Calculated properties

orthorhombic TiFeB₂ (space group Amm2, #38) was studied in PBEsol+SOC (remark: another spin order may be lower), where its total magnetization equals 1.76 μB per formula unit.
η-Mo₃Mn₃C was studied in r2SCAN, where its total magnetization equals 2.89 μB per formula unit.
Within HSE06, monoclinic Cu₂MnSnOSe₃ (space group Cm, #8) (remark: another spin order may be lower) is found to have a total magnetization of 5.00 μB per formula unit.
AgMg2AlTe4 (space group I-42m) was studied in r2SCANh, where its total magnetization equals 0.00 μB per formula unit.
Within r2SCAN, hexagonal WMo₆Re₂C₉ (space group P6̄m2, #187) is found to have a total magnetization of 0.00 μB per formula unit.
Within r2SCAN+rVV10, rhombohedral Ca₅Cd₃O₈ (space group R3̄m, #166) is found to have a total magnetization of 0.00 μB per formula unit.
Within r2SCAN, monoclinic Tb₄CO₃ (space group P2/c, #13) (remark: 4f moments left out) is found to have a total magnetization of 0.00 μB per formula unit.
monoclinic MnNb₃O₆ (space group C2/m, #12) was studied in r2SCAN+U, where its total magnetization equals 0.00 μB per formula unit.
hexagonal LaGd₃ (space group P6₃/mmc, #194) was studied in r2SCAN+rVV10, where its total magnetization equals 24.53 μB per formula unit.
Within r2SCAN+D4, monoclinic AlO(OH)·H₂O (space group P2₁, #4) is found to have a total magnetization of 0.00 μB per formula unit.
monoclinic K₄IrS₄ (space group C2/m, #12) was studied in PBEsol+SOC (remark: not the ground state), where its total magnetization equals 2.73 μB per formula unit.
tetragonal Mn₃(AsO₄)₂ (space group I4̄, #82) was studied in r2SCAN+U, where its total magnetization equals 1.67 μB per formula unit.
Within r2SCAN+rVV10, triclinic Pd₂CrO₆ (space group P1̄, #2) is found to have a total magnetization of 2.00 μB per formula unit.
Within r2SCAN+rVV10, tetragonal PbEuS₂ (space group P4/mmm, #123) (remark: the magnetic order is undecided) is found to have a total magnetization of 0.00 μB per formula unit.
Within r2SCAN+U, monoclinic Rb₃MnO₃ (space group P2₁/c, #14) is found to have a total magnetization of 0.00 μB per formula unit.
ScPtSi2 (space group Pnma) was studied in r2SCAN, where its total magnetization equals 0.00 μB per formula unit.
Within r2SCAN+U, rhombohedral FeAl₂VO₆ (space group R3, #146) is found to have a total magnetization of 3.0 μB per formula unit.
Within r2SCAN, cubic ScMg₃ (space group Pm3̄m, #221) is found to have a total magnetization of 0.00 μB per formula unit.
monoclinic CaFe₂GeO₆ (space group C2, #5) was studied in PBE+U, where its total magnetization equals 0.00 μB per formula unit.
Within r2SCAN, rhombohedral Lu₂Rh₁₅In₂ (space group R3̄m, #166) is found to have a total magnetization of 0.00 μB per formula unit.
trigonal Ba₃Sm₂WO₉ (space group P3̄m1, #164) was studied in r2SCAN (remark: 4f moments left out), where its total magnetization equals 0.00 μB per formula unit.
Within r2SCAN+U, monoclinic Ca₂Ni₉O₁₃ (space group C2/m, #12) is found to have a total magnetization of 10.00 μB per formula unit.
Within r2SCAN, orthorhombic HfB (space group Cmcm, #63) is found to have a total magnetization of 0.00 μB per formula unit.
Within PBEsol, tetragonal WFeCo₃Cu₃ (space group P4̄m2, #115) (remark: another spin order may be lower) is found to have a total magnetization of 4.16 μB per formula unit.
Within PBE+U, tetragonal La₂MnVO₆ (space group P4/mmm, #123) (remark: another spin order may be lower) is found to have a total magnetization of 6.0 μB per formula unit.
orthorhombic Cs₄MgGa₂As₄ (space group I222, #23) was studied in HSE06+D3, where its total magnetization equals 0.00 μB per formula unit.
tetragonal Cr₅Si₃ (space group I4/mcm, #140) was studied in r2SCAN+D4 (remark: in its own antiferromagnetic order), where its total magnetization equals 0.00 μB per formula unit.
rhombohedral AgTaO₃ (space group R3̄c, #167) was studied in r2SCANh, where its total magnetization equals 0.00 μB per formula unit.
Within PBEsol, orthorhombic Fe₅Mn₆Ge (space group Immm, #71) (remark: doubtful; another spin order may be lower) is found to have a total magnetization of 4.22 μB per formula unit.
Within HSE06, Nb3W3Mo3Mn2Fe (space group Imm2) (remark: doubtful; another spin order may be lower) is found to have a total magnetization of 5.65 μB per formula unit.
orthorhombic Tb₂FeCo₂ (space group Immm, #71) was studied in r2SCAN (remark: 4f moments left out), where its total magnetization equals 0.00 μB per formula unit.
Within r2SCAN, cubic CrMnOsAl (space group F4̄3m, #216) is found to have a total magnetization of 0.00 μB per formula unit.